Computed values

crystal & symmetry & functional & result \\
\hline
Mg2RuSn & P63/mmc & r2SCAN & Fermi-level DOS projected onto Ru 4d orbitals (per eV per Ru atom) 0.90; Fermi-level DOS projected onto Sn 5s orbitals (per eV per Sn atom) 0.048; Fermi-level DOS projected onto Sn 5p orbitals (per eV per Sn atom) 0.61 \\
monoclinic intermetallic Sr₂PdAg₂ & C2/m & r2SCAN & Fermi-level DOS projected onto Sr 4d orbitals (per eV per Sr atom) 0.44; Fermi-level DOS projected onto Pd 4d orbitals (per eV per Pd atom) 0.13; Fermi-level DOS projected onto Ag 4d orbitals (per eV per Ag atom) 0.026 \\